First-principles data

Pbca HfO2(010) on R-3c Ga2O3(01-12) by r²SCAN+rVV10 with HSE06 band edges → band offset VBM(film) − VBM(substrate) 0.49 eV, band offset CBM(film) − CBM(substrate) 1.86 eV; vs experiment: the interface of HfO2 with Ga2O3: valence band offset 0.5 eV (HfO2's edge is the higher, single crystal, HfO2 by ALD, XPS Kraut method); the interface of HfO2 with Ga2O3 (β): conduction band offset 1.3 eV (in size, (-201) face, electrical and XPS)
WSnTiO₇ [Cm] by r²SCAN+rVV10 → volume per atom 13 Å^3/atom
InP–In₀.₂₅Al₀.₃₇₅Ga₀.₃₇₅As heterointerface, (001) orientation, at the in-plane lattice constant of InP by HSE06+SOC → band offset CBM(second layer) − CBM(first layer) 0.153 eV, band offset VBM(first layer) − VBM(second layer) -0.352 eV, theoretical band gap Eg of the first layer 1.384 eV, theoretical band gap Eg of the second layer 1.185 eV
AlB₂N₃ [Cm], under an applied pressure of 5 GPa by rev-vdW-DF2 → lowest zone-center optical phonon frequency (negative if imaginary) 148.1 cm⁻¹, direction-averaged lattice contribution to the thermal conductivity at 300 K 164.2 W/m-K, isotopically pure lattice thermal conductivity κ_pure at 300 K, averaged over x, y and z 171.5 W/m-K
BaSi2O5 [Pnma] by r2SCAN → F_vib(50 K) 88 meV atom⁻¹, F_vib(100 K) 86 meV atom⁻¹, F_vib(200 K) 76 meV atom⁻¹, F_vib(298 K) 60 meV atom⁻¹, F_vib(600 K) -20 meV atom⁻¹, F_vib(1000 K) -179 meV atom⁻¹
NiMg₂As₂ [P6₃/mmc] by r2SCAN → EFG Vzz (Mg) 0.48 ×10²¹ V/m², EFG asymmetry parameter η at the Mg site 0.00, Mg quadrupolar coupling constant CQ (absolute value) 2.32 MHz, highest-frequency Mg NQR line 0.697 MHz, EFG Vzz (Ni) 5.18 ×10²¹ V/m², EFG asymmetry parameter η at the Ni site 0.00
RhLiK₃O₄ [C2/c] by r2SCAN → energy above hull (E_hull) 0.0 meV atom⁻¹, atomization energy per atom 3.78 eV/atom, density 3.34 g/cm^3
gold(III) chloride [P2₁/c], under an applied pressure of 0.5 GPa by GW (G0W0@PBEsol) → theoretical min. direct gap 2.846 eV
RhTe6I3 [R-3c] by r²SCAN+rVV10 → energy above hull (E_hull) 0.0 meV atom⁻¹, atomization energy per atom 2.76 eV/atom, density 6.04 g/cm^3, formation enthalpy with spin-orbit coupling -0.232 eV/atom
Zn₄AuNi [C2/m] by r2SCAN → mean Ni Bader volume 12.9 Å3, mean Au Bader volume 20.1 Å3, mean Zn Bader volume 12.3 Å3
Sc₂Y₃ [R3̄m] by r²SCAN+SOC (remark: doubtful: it includes the strain energy of another functional's geometry) → heat of formation 0.1 eV/atom
Ru₂YSiP [I4mm] by r2SCAN → plasma frequency 4.80 eV, vF,rms 6.75 ×10⁵ m/s, ρ0λ product 14.6 ×10⁻¹⁶ Ω m², smallest principal plasma frequency 4.15 eV, plasma frequency along the direction where it is highest 5.89 eV, resistivity–mean free path product along the best axis 9.84 ×10⁻¹⁶ Ω m²